Simulation summary

Lu2SSe2 (Imm2) by SevenNet-l3i5 (machine-learned potential) => conventional cell volume 268.6 Å³, number of atoms in the cell 10
PrCoP2 (Cmce) by PBE => conventional cell volume 568.3 Å³, number of atoms in the cell 32
SbNbN2Cl2 (R3m, no. 160) by r2SCAN+rVV10 => conventional cell volume (hexagonal axes) 316.5 Å³, number of formula units Z 3, volume per atom 17.58 Å³
Bi2Sb4Se3Te6 (C2/m) by PET-OMat-S+D3(BJ) (machine-learned potential) => conventional cell volume (Z = 2) 920.1 Å³
MnAl2S2Se2 (P1, no. 1) by r2SCAN+rVV10 => conventional cell volume 161.2 Å³, number of formula units Z 1
Ti2IrRuSi4 (Pm, no. 6) by PBEsol => conventional cell volume 110.3 Å³, number of formula units Z 1
NiMn3S4 (Fmm2, no. 42) by r2SCAN+rVV10 => conventional cell volume (32 atoms) 634.9 Å³
Ge2Bi2Te5 (Cm, no. 8) by PBEsol => conventional cell volume 564.0 Å³, number of formula units Z 2
Al5Ga3Sb4As4 (Cm) by PET-MAD-S 1.6 (machine-learned potential) => conventional cell volume 845.5 Å³, number of atoms in the cell 32, volume per atom 26.42 Å³
LiCuO (I4/mmm, no. 139) by r2SCAN+U+rVV10 => conventional cell volume 267.1 Å³, number of atoms in the cell 24
NdO (Fm-3m) by SevenNet-l3i5 (machine-learned potential) => conventional cell volume (Z = 4) 128.9 Å³
Li5Co2F12 (C2, no. 5) by r2SCAN+U => conventional cell volume (38 atoms) 410.0 Å³
GaMoF4 (I4_1md, no. 109) by r2SCAN+U => conventional cell volume (Z = 4) 388.3 Å³
Ba2FeTaO6 (Fm-3m, no. 225) by PBE => conventional cell volume (40 atoms) 552.5 Å³
CoPt3 (Pm-3m, no. 221) by BLYP => conventional cell volume (Z = 1) 62.24 Å³, volume per atom 15.56 Å³
Na3Sn4S8 (C2/m, no. 12) by r2SCAN+rVV10 => conventional cell volume (Z = 2) 683.7 Å³, volume per atom 22.79 Å³
Ca6SeTe2S3 (C2, no. 5) by PBEsol => conventional cell volume (24 atoms) 619.9 Å³, volume per atom 25.83 Å³
TiRhPdCu (Pmmm, no. 47) by LDA => conventional cell volume 52.41 Å³, number of atoms in the cell 4
ZrW2O7 (P21/c) by r2SCAN+rVV10 => conventional cell volume 460.4 Å³, number of formula units Z 4
ScBiSb2Te6 (Pm, no. 6) by LDA => conventional cell volume (10 atoms) 307.9 Å³
TiWSn2 (P-1, no. 2) by r2SCAN => conventional cell volume 1630 Å³, number of formula units Z 20
TiNbIr2 (I4/mmm, no. 139) by r2SCAN => conventional cell volume (8 atoms) 123.6 Å³
TaMoTe4 (P-6m2, no. 187) by r2SCAN+rVV10 => conventional cell volume (6 atoms) 160.0 Å³
Bi2Te3 (R-3m, no. 166) by PBE+D3(BJ) => conventional cell volume (hexagonal axes) 504.4 Å³, number of formula units Z 3
Zn3SeTe2 (P3m1, no. 156) by r2SCAN => conventional cell volume 159.6 Å³, number of formula units Z 1
LiAcP4O12 (C2/c, no. 15) by r2SCAN => conventional cell volume (72 atoms) 976.3 Å³, volume per atom 13.56 Å³
MgPtZnIn (F-43m, no. 216) by r2SCAN => conventional cell volume 273.2 Å³, number of atoms in the cell 16
Ti5Si (R32, no. 155) by PBEsol => conventional cell volume (hexagonal axes) 282.5 Å³, number of formula units Z 3
NaHfTaWO8 (I-4, no. 82) by r2SCAN => conventional cell volume 277.0 Å³, number of atoms in the cell 24
IrNi5 (P-62m, no. 189) by MACE-MPA-0 (machine-learned potential) => conventional cell volume (6 atoms) 69.68 Å³
Sr2PtCu3Sb4 (P-4m2, no. 115) by r2SCAN => conventional cell volume 226.6 Å³, number of formula units Z 1
W3SeS5 (Cmc2_1, no. 36) by r2SCAN+rVV10 => conventional cell volume (36 atoms) 668.5 Å³